DFT results

With r2SCAN0, we obtain for CaHgO2 (R-3m) a computed band gap of 4.8 eV.
Calculations on the 121Sb Mössbauer spectrum of KZn4SbO7 (P63mc) with DFT-r2SCAN yield an isomeric shift of Sb referred to InSb of 7.83 mm/s, an e²qQ for Sb of -0.29 mm/s, a principal component of the electric field gradient at the antimony site of 0.66 ×10²¹ V/m² and an EFG asymmetry parameter η at the Sb site of 0.00.
With r2SCAN+rVV10 and r2SCAN, we obtain for Sr3ScP3 (Pnma) a Frohlich constant for electrons of 1.64, an electron polaron binding energy of 54 meV, a polaronic electron mass of 1.5 m₀ and an average LO phonon energy of 32 meV.
Calculations on a Li_Zn center in Sr3ZnPdO6 (R-3c) with r2SCAN with HSE06 band edges (remark: further charges may be stable) yield a 0–0 transition energy for electron capture starting from charge state 0 of 3.10 eV, a relaxation energy E_rel (electron capture, initial charge 0) of 0.57 eV, an average phonon energy for electron capture in charge state 0 of 59 meV, a lower limit of the Huang-Rhys parameter for electron capture at q = 0 of 9.6, a classical barrier for electron capture by multiphonon emission at a center of charge 0 of 2.82 eV and an emission peak energy for radiative electron capture in charge state 0 of 2.53 eV.
With DFT-r2SCAN, we obtain for Na4ScRh3O8 (R-3m) a density of states effective mass for electrons of 2.1 m₀, an effective conduction band density of states (300 K) of 7.4e+19 cm^-3, an energy separation to the next conduction band of 0.09 eV, an effective mass of holes of 5.9 m₀, a m*_DOS,h of 13 m₀ and an effective density of states in the valence band at 300 K of 1.2e+21 cm^-3.
With DFT-PBEsol, we obtain for Hf3Co4Zn (R-3m) a cell volume per atom of 14 Å3/atom.
With DFT-r2SCAN, we obtain for ZrTaGaC (P-6m2) an imaginary dielectric function ε_2 (interband only) at 3 eV of 14 and an imaginary dielectric function ε_2 (interband only) at 5 eV of 10.
With DFT-r2SCAN, we obtain for Ba2AuSb (Fm-3m) (+4.5% biaxial strain in the (001) plane, other dimensions held) a strain-induced change in total energy of 34.23 meV per atom and a ⟨σ_∥⟩ (tension positive) of 3.285 GPa.
With r2SCAN+rVV10, we obtain for C2H7IN6 (Pna21) a computed band gap of 3.2 eV.
With TASK, we obtain for AuInGeS4 (I-4) a computed band gap of 2.1 eV.
Calculations on InB3NP3 (Pm) with DFT (LDA) yield an electronic density of states near the Fermi level (within about 0.2 eV) of 0.206 states/eV per atom.
Calculations on LaHfNi (P4/nmm) with PET-OMat-S (machine-learned potential) yield an elastic stiffness c44 of 20.95 GPa, a Poisson's ratio from the Hill-averaged bulk and shear moduli of 0.327, a polycrystalline longitudinal sound velocity of 3.603 km/s, a polycrystalline shear wave velocity of 1.828 km/s and a Debye temperature from elastic constants of 214.5 K.
With r2SCAN + SOC, we obtain for holes in ScSeS (C2/m) (remark: The undoped crystal's own electrons and holes change the coefficient by 10 μV/K or more up to 10¹⁹ per cm³ at 600 K and up to 10²⁰ at 900 K, and the second set's often at heavier doping and lower temperature too. Those values hang on the gap, and on giving electrons and holes the same relaxation time. r2SCAN usually makes a gap too narrow. HSE06 gives these bands a gap of 0.89 eV) a S at carrier concentration 1e+18 cm⁻³ and T = 900 K of 9 μV/K, a S at carrier concentration 1e+19 cm⁻³ and T = 900 K of 87 μV/K, a S at carrier concentration 1e+20 cm⁻³ and T = 900 K of 302 μV/K and a S at carrier concentration 1e+21 cm⁻³ and T = 900 K of 160 μV/K.
With DFT (LDA), we obtain for Cd6ZnTe7 (R3m) a cell volume per atom of 33 Å3/atom.
With DFT-PBEsol, we obtain for Be2PN3 (Cmc21) (+1.5% [001] uniaxial strain, lateral dimensions fixed) a lowest q = 0 optical phonon frequency ν_opt (minus sign if imaginary) of 313.6 1/cm, a mean high-frequency relative permittivity of 4.698 and a long-wavelength index of refraction (isotropic average) of 2.168.
Calculations on Sr8RhAu2 (C2/m) with DFT-r2SCAN yield an elastic tensor component C46 of 4.0 GPa.
Calculations on Cu2AuAl (P4/mmm) with DFT-r2SCAN yield a spectral position of the reflectivity minimum of 570 nm and a reflectivity at the dip wavelength of 52 %.
Calculations on R-3m PdCoO2(01-15) on R-3m MgCN2(11-20) with r2SCAN+rVV10 (remark: this method failed a lab check: work of separation) yield a W_sep of 1.04 J/m^2.
Calculations on Ba4PtNi (C2/m) with DFT-PBEsol yield a lowest q = 0 optical phonon frequency ν_opt (minus sign if imaginary) of 38.32 1/cm.
With r2SCAN+rVV10, we obtain for Ba2ZnZrS5 (Cmc21) a Ba 5p orbital occupancy per atom of 6.0, a DOS-weighted average of E − E_VBM over occupied Ba 5p states of -11.83 eV, a Zn 3d orbital occupancy per atom of 10, a DOS-weighted average of E − E_VBM over occupied Zn 3d states of -5.96 eV, a Zr 4d orbital occupancy per atom of 2.6 and a S 3p orbital occupancy per atom of 5.1.
With r2SCAN+U, we obtain for Ga2CrVO6 (R3) a net spin moment of 0.5 μ_B/atom.
With DFT-r2SCAN, we obtain for BiGaZrO5 (C2/c) an energy above the hull (EAH) of 95 meV per atom, a cohesive energy (E_coh) of 5.50 eV/atom, a ρ of 6.82 g/cm³ and an energy of formation including the spin-orbit interaction of -2.308 eV/atom.
Calculations on ZnInGa (C2/m) with DFT-r2SCAN yield a minimum Zn–Zn interatomic distance of 2.60 Å, a nearest-neighbour Zn–Ga distance of 2.66 Å and a nearest-neighbour Zn–In distance of 2.72 Å.
With DFT-r2SCAN, we obtain for LaNiGa11 (C2/m) an ε_1 at 633 nm of -24 and an imaginary part of the dielectric constant at a wavelength of 633 nm of 35.
With r2SCAN+rVV10 with HSE06 band edges, we obtain for the Si(100)/InAs(100) heterointerface a band offset CBM(Si) − CBM(InAs) of 0.82 eV.
Calculations on Tl4Pm3BiS8 (R-3m) with r2SCAN+rVV10 shifted to the HSE06 gap (remark: 4f levels left out) yield a computed E_onset − E_g of 0.86 eV, an absorption threshold for vertical transitions at α = 10 μm⁻¹ of 2.97 eV, an optical absorption coefficient for vertical transitions at a wavelength of 589 nm of 0.00 per μm and an ideal PCE at 0.5 μm absorber thickness (direct transitions only) of 7.6 %.
With DFT-r2SCAN, we obtain for TaOsAgO6 (P312) (remark: doubtful) a ⟨d⟩ from the Os site to its 6 NNs of 1.949 Å.
Calculations on a La_Ba center in BaAu2O4 (I41/a) with DFT-HSE06 (remark: further charges may be stable) yield a transition level ε(0/+1) measured from the VBM of 2.52 eV and a donor ionization energy (0/+1) of 0.58 eV.
Calculations on CePt3 (Pm-3m) with DFT-r2SCAN yield an elastic tensor component C11 of 276 GPa, an elastic tensor component C12 of 143 GPa and an elastic tensor component C44 of 71.2 GPa.
With DFT-r2SCAN, we obtain for Nb6Si (P63/mmc) a cell volume per atom of 18 Å3/atom.
With DFT-r2SCAN, we obtain for ZnBe3Se4 (P-43m) a highest polar LO phonon frequency of 564 1/cm.
With DFT-HSE06, we obtain for La3AlO (Pm-3m) a lowest q = 0 optical phonon frequency ν_opt (minus sign if imaginary) of 97.44 1/cm.